First-principles data

Formula  Symmetry  System  Functional  Remark  Result
PtTe2/TiS3 monolayer contact  -  -  r²SCAN+rVV10 with HSE06 band edges  this method failed a lab check: a barrier's change between two contacts, against spectra  electron barrier 0.295 eV; hole barrier 0.820 eV
YBi3O6  R-3, #148  -  r²SCAN  -  energy above hull 88 meV/atom; cohesive energy 4.66 eV/atom; density 7.79 g/cm³; formation energy with spin-orbit coupling -1.728 eV/atom
Zr4CuAu  P4/mmm  -  r²SCAN  -  permittivity at 633 nm (ε1) 1.3; permittivity at 633 nm (ε2) 23
Ca2Pt3Si  R-3m  -  r²SCAN  -  interband ε2 (3 eV) 8.4; interband ε2 (5 eV) 5.5
RhCo3Ni2  Amm2, #38  -  SevenNet-0 (machine-learned potential)  without LO-TO splitting  highest zone-center phonon 294 cm⁻¹
Pd3Bi2Se  C2/c  -  r²SCAN  -  plasma frequency 3.46 eV; rms Fermi velocity 5.08 ×10⁵ m/s; resistivity times mean free path 22.1 ×10⁻¹⁶ Ω m²; lowest plasma frequency 2.60 eV; highest plasma frequency 4.19 eV; resistivity times mean free path along best axis 16.3 ×10⁻¹⁶ Ω m²
Pnma LaInO3(110) on C2/c Ta2O5(100)  -  -  r²SCAN+rVV10 with HSE06 band edges  -  valence offset (film less substrate) 0.0794 eV; conduction offset (film less substrate) -0.257 eV
ordered Ag2In0.5Ga0.5  Cmcm, #63  -  r²SCAN  -  mean Bader basin volume (Ag) 18.2 Å³; mean Bader basin volume (In) 19.1 Å³; mean Bader basin volume (Ga) 16.5 Å³
Cs4CuSb2Cl12 layered double perovskite  -  -  r²SCAN+rVV10  -  nearest neighbours (Cu–Cl) 2.32 Å; nearest neighbours (Sb–Cl) 2.47 Å; nearest neighbours (Cs–Cl) 3.57 Å
inverse spinel NiFe2O4  Imma, #74  -  revPBE+D3  D3 may have made this false; in the model cell's axes, which needn't be the real crystal's  elastic constant C11 266 GPa; elastic constant C12 126 GPa; elastic constant C13 140 GPa; elastic constant C33 248 GPa; elastic constant C44 64.5 GPa; elastic constant C66 50.2 GPa
LiAc(CN2)2  P21/m  -  r²SCAN + SOC  -  valence spin splitting 0.00 meV; valence spin splitting coefficient α 0.00 eV Å; conduction spin splitting 0.00 meV; conduction spin splitting coefficient α 0.00 eV Å
PdInBi  F-43m, #216  -  r²SCAN  -  absorption of a small sphere in water (400 to 700 nm) 18 μm²/μm³; absorption of a small sphere in water (700 to 1350 nm) 4.7 μm²/μm³
Ca2Ti3O8  C2/m, #12  at 300 kelvin  r²SCAN  -  frequency below which heat is carried in 100 nm grains (50%) 85 cm-1; frequency below which heat is carried in 100 nm grains (90%) 282 cm-1
MoSeS  P-6m2  -  r²SCAN and r²SCAN+rVV10  signs depend on the cell's orientation  Pockels coefficient (r22) 0.18 pm/V
YCuP2  P4/nmm  -  r²SCAN  -  unscreened plasma energy of free electrons 5.20 eV; least unscreened plasma energy over polarisations 1.18 eV; lowest plasmon 17.69 eV; sunlight absorbed by an opaque piece 48 %; daylight through a 10 nm film 38 %; width of hyperbolic range 1.02 eV
Sr2CuO2Br2  I4/mmm, #139  at the r2SCAN+U+rVV10 geometry  G0W0 from r²SCAN  by VASP  calculated band gap 2.07 eV